First-principles data

compound, space group, method, result
La2RuIr3Si4, P-4m2, r²SCAN, per-atom electron population of the occupied Ir(5d) states 8.0; mean energy of the filled iridium 5d states measured from the Fermi level -3.66 eV; per-atom electron population of the occupied Si(3p) states 2.7; mean energy of the filled silicon 3p states measured from the Fermi level -4.08 eV
rhombohedral PbMg(BO₃)₂, R3̄, r²SCAN, per-atom electron population of the occupied O(2p) states 5.0; mean energy of the filled oxygen 2p states measured from the valence band edge -2.65 eV
trigonal Ca₂RhIn₆, P3̄m1, r²SCAN, per-atom electron population of the occupied Rh(4d) states 8.5; mean energy of the filled rhodium 4d states measured from the Fermi level -2.16 eV; per-atom electron population of the occupied In(5s) states 1.2; mean energy of the filled indium 5s states measured from the Fermi level -5.53 eV; per-atom electron population of the occupied In(5p) states 2.2; mean energy of the filled indium 5p states measured from the Fermi level -2.90 eV
monoclinic C₁₆H₆O₈Pb₂, C2/m, r2SCAN+rVV10, per-atom electron population of the occupied Pb(6s) states 1.9; mean energy of the filled lead 6s states measured from the valence band edge -5.73 eV; per-atom electron population of the occupied Pb(6p) states 1.0; mean energy of the filled lead 6p states measured from the valence band edge -3.85 eV; per-atom electron population of the occupied H(1s) states 0.7; mean energy of the filled hydrogen 1s states measured from the valence band edge -5.97 eV
monoclinic BaMn₂Ru₄O₁₁, C2/c, r2SCAN+U, per-atom electron population of the occupied O(2p) states 4.9; mean energy of the filled oxygen 2p states measured from the Fermi level -4.93 eV
rhombohedral CuZrNS, R3̄m, r²SCAN, per-atom electron population of the occupied S(3p) states 4.9; mean energy of the filled sulfur 3p states measured from the valence band edge -4.31 eV
tetragonal CaLa₂Mg₃, P4/mmm, r²SCAN, per-atom electron population of the occupied La(5d) states 2.8; mean energy of the filled lanthanum 5d states measured from the Fermi level -1.12 eV; per-atom electron population of the occupied La(4f) states 0.1; mean energy of the filled lanthanum 4f states measured from the Fermi level -0.62 eV
monoclinic Rb₂Pm₂NpS₆, C2/m, r2SCAN+rVV10, per-atom electron population of the occupied Rb(4p) states 6.0; mean energy of the filled rubidium 4p states measured from the valence band edge -10.36 eV; per-atom electron population of the occupied Pm(5d) states 1.8; per-atom electron population of the occupied Np(6d) states 2.3; per-atom electron population of the occupied Np(5f) states 3.9; mean energy of the filled neptunium 5f states measured from the valence band edge -0.56 eV